Calculated properties

With MACE-MPA-0 (machine-learned potential), we obtain for Au2MnRhS4 (space group P2/c, #13) (2/2 superlattice) a bulk modulus B of 62 GPa.